Y2GeI2 [R-3m, No. 166]; G0W0@r²SCAN; electrons' onset of fast impact ionisation by G0W0 3.74 eV; calculated band gap by G0W0, as the ionisation rates use it 0.83 eV; holes' onset of fast impact ionisation by G0W0 4.4 eV; lifetime of electrons 15 eV above the conduction bottom by G0W0 0.46 fs